Simulation summary

Compound & Symmetry & System & Theory & Remark & Result & experiment \\
\hline
C$_{12}$H$_{22}$O$_{4}$ & No. 2 & - & r2SCAN+rVV10 & - & d$_{NN}$(C–H) 1.09 angstrom; d$_{NN}$(C–O) 1.41 angstrom & - \\
In$_{3}$AlSb$_{4}$ & No. 215 & holes & HSE06+SOC & - & peak τ-scaled power factor σS²/τ at 300 K 4.8 ×10¹⁰ W/(m K² s); peak τ-scaled power factor σS²/τ at 600 K 15 ×10¹⁰ W/(m K² s); peak τ-scaled power factor σS²/τ at 900 K 33 ×10¹⁰ W/(m K² s) & - \\
SrRuAs & No. 129 & - & r2SCAN+D3(BJ) & - & stiffness matrix element C33 29.66 GPa; stiffness matrix element C44 18.96 GPa; Poisson's ratio ν$_{H}$ in the Hill approximation 0.189; v$_{L}$ (polycrystal) 3.631 km s⁻¹; polycrystalline transverse sound velocity 2.248 km s⁻¹; Θ$_{D}$ (elastic) 252.6 K & - \\
NaSrCd2F8 & Pmmm & - & DFT (r2SCAN) & - & calculated energy gap for the semiconducting spin direction 5.40 eV & - \\
SrIn$_{2}$S$_{4}$ (strontium indium sulfide) & No. 66 & at 600 K & r2SCAN+rVV10 & - & median phonon MFP for thermal transport 18 nm; median group speed of heat-conducting phonon modes 2.0 km s⁻¹; κ-weighted median phonon relaxation time 8.3 ps & - \\
La$_{12}$Y$_{6}$Sc & No. 148 & - & DFT (r2SCAN) & - & atomisation energy per atom 3.96 eV atom⁻¹; ρ 5.50 g cm⁻³ & - \\
Os(0001) on B-ended ZrB2(0001) (aluminium diboride structure) & - & - & r2SCAN+rVV10 & - & reversible work per unit area to separate the interface into two free surfaces 5.49 J/m^2; metal–substrate work of adhesion W$_{a}$ (not exceeding 2σ_metal) 5.49 J/m^2; contact angle θ 59 degrees; equilibrium interfacial distance d$_{0}$ 1.87 angstrom & - \\
AgNbS$_{4}$ & No. 1 & - & DFT (r2SCAN) & - & mean Bader atomic volume of silver 23.3 Å^3; mean Bader atomic volume of niobium 12.3 Å^3; mean Bader atomic volume of sulfur 25.1 Å^3 & - \\
C$_{4}$H$_{8}$B$_{8}$N$_{2}$ & No. 15 & - & hybrid DFT (HSE06) & - & calculated minimum direct band gap 5.80 eV; calculated E$_{g}$^SOC 5.65 eV & - \\
Nb4SiC2 & P63/mmc & (0001) surface, slab: large & the study of adsorption in BEEF-vdW (on RPBE's structures) & - & BEEF-vdW ensemble spread of the H* binding energy 0.11 eV & - \\
L21 Fe$_{2}$TiGa & - & - & r2SCAN+DMFT at 600 K with a fixed double counting, paramagnetic, with an assumed rate for phonons & with mostly assumed scattering & dc resistivity ρ at T = 600 K (DMFT) 91 μΩ cm & - \\
ZnInAl$_{3}$ & No. 8 & - & OFR2 & - & DOS within ~0.2 eV of E$_{F}$ 0.411 states/eV per atom & - \\
BiVO$_{4}$ (bismuth vanadate) & No. 5 & - & r2SCAN shifted to the HSE06 gap+SOC & - & refractive index along the b axis at 589 nm 2.13; RI at 589 nm (4° from the c axis) 2.17; refractive index nearly perpendicular to (100) at a wavelength of 589 nm 2.37 & BiVO4 (phase not stated): refractive index = 2.45 (at 670 nm, mean index) \\
BGa$_{2}$Sb$_{3}$As$_{6}$ & No. 156 & - & rev-vdW-DF2 & - & formation energy 0.14 eV atom⁻¹ & - \\
C1b MnCoSb & - & - & DFT (r2SCAN) & - & Re ε$_{r}$ at 633 nm wavelength 11; imaginary relative permittivity (2nk) at 633 nm 17 & - \\
NaAgCO$_{3}$ & No. 15 & - & DFT (r2SCAN) & - & band gap E$_{g}$ neglecting spin-orbit coupling (r2SCAN) 2.42 eV & - \\